[r²SCAN] ordered Zr₀.₇₅Ti₀.₂₅Fe₂ (R3m): calculated energy band gap = 0.00 eV
[rigid-ion Morse (force field)] CaZn2O3 (I4/mmm): wavenumber of the lowest-lying optical phonon at the Brillouin zone centre (negative if imaginary) = -100.3 1/cm
[phonons alone in PBEsol, at 300 K] TiSiAs (P4/nmm): electron mean free path at 300 K = 8.4 nm
[r²SCAN] BaPd₃H₆ (P6/mmm): density = 5.79 g/cm^3, energy relative to competing phases = 37 meV/atom, cohesive energy (E_coh) = 3.12 eV atom⁻¹, density of states at the Fermi level = 0.03 per eV per atom